Simulation summary

When Tc(NH3)2O(OH)2 in C2 is calculated with the RPA on the spins' coupling (on r2SCAN+U's orbitals), the E_AFM − EFM (RPA) is -482 meV per magnetic atom and the RPA superexchange coupling across one anion is -241.1 meV.